DFT results

[PET-MAD-S 1.6 (machine-learned potential)] WMo₈ (space group I4/mmm), +2.4% biaxial strain in the (100) plane: lowest optical phonon at the zone centre (negative if imaginary) = 95.98 cm⁻¹
[r2SCAN] NaGaAs (space group C2/m): calculated smallest direct gap = 0.740 eV
[r2SCAN+rVV10] monoclinic TaSe₃(101̄)/cubic NdB₆(111) interface: work of separation = 0.48 J/m², shortest distance across = 2.16 Å, contact potential = 0.98 eV
[r2SCAN+rVV10] InSn₄Bi₄Sb₃ (space group P3m1): width of the hyperbolic range of photon energy = 0.00 eV, chroma C* = 0.0, lightness L* = 94, redness a* = 0.00, yellowness b* = 0.0, least plasma energy over polarisations = 3.92 eV
[r2SCAN+rVV10] In₂O₂F (space group Ibca): least plasma energy over polarisations = 2.43 eV, ratio of the second-greatest to the greatest of the three principal plasma energies = 0.91, share of sunlight that a flat surface absorbs = 43 %, transmittance of daylight through a film 10 nm thick = 94 %, plasmonic quality −ε1/ε2 at 633 nm = 1.98, reflectance at 633 nm = 64 %
[PBEsol] Cd₃Zn₂SeTe₄ (space group R3m): elastic constant C13 = 30.57 GPa, elastic constant C33 = 80.88 GPa, elastic constant C44 = 15.28 GPa, Poisson's ratio (Hill average) = 0.331, longitudinal speed of sound in a polycrystal = 3.466 km/s, transverse speed of sound in a polycrystal = 1.740 km/s
[r2SCAN+rVV10 with HSE06 band edges] trigonal HfS₂(0001)/monoclinic Ba₂Bi₂O₅(100) interface: valence offset (film less substrate) = 0.760 eV, conduction offset (film less substrate) = -0.123 eV
[r2SCAN] LiBr·H₂O (space group Cmcm): energy above hull = 0.0 meV/atom, cohesive energy = 3.44 eV/atom, density = 2.75 g/cm³; vs experiment: LiBr(H2O) (phase not stated): density = 2.51 g/cm³